Computed values

RbBaInThTe₅ (Cmc2₁) was studied in r2SCAN+rVV10, where its net magnetic moment equals 0.00 μB/formula unit.
Y2Mo2C3 (C2/m) was studied in DFT-PBEsol, where its net magnetic moment equals 0.00 μB/formula unit.
Within DFT-r2SCAN, TiCu2Ni2 (I4/mmm) is found to have a net magnetic moment of 0.31 μB/formula unit.
FeCo₃Pd₂ (P3̄m1) was studied in r2SCAN+rVV10 (remark: another spin order may be lower), where its net magnetic moment equals 9.24 μB/formula unit.
Within DFT-PBEsol, SrErAu₂Ga₂ (P3̄m1) (remark: another spin order may be lower) is found to have a net magnetic moment of 2.59 μB/formula unit.
KPdCrF₆ (R3) was studied in r2SCAN+U, where its net magnetic moment equals 0.00 μB/formula unit.
HfFe₂Pd₉ (P4/mmm) was studied in DFT-PBEsol, where its net magnetic moment equals 8.61 μB/formula unit.
Cu₅Ni₇ (P3m1) was studied in MN15-L (remark: another spin order may be lower), where its net magnetic moment equals 4.34 μB/formula unit.